Task: estimate the PET-MAD-S 1.6 (machine-learned potential) result for cubic La3CSb in Pm-3m, No. 221.
Answer: frequency of the lowest Γ-point optical mode (negative values denote imaginary frequencies) 64.61 1/cm

Task: estimate the r2SCAN result for trigonal SnGe3Si8 in P3m1, No. 156.
Answer: frequency of the lowest Γ-point optical mode (negative values denote imaginary frequencies) 50.78 1/cm

Task: estimate the SOGGA result for monoclinic silver zinc indium selenide AgZnInSe3 in Cm, No. 8.
Answer: frequency of the lowest Γ-point optical mode (negative values denote imaginary frequencies) 30.23 1/cm

Task: estimate the PBEsol result for trigonal rubidium tin antimonide RbSnSb in P3m1, No. 156.
Answer: frequency of the lowest Γ-point optical mode (negative values denote imaginary frequencies) 61.67 1/cm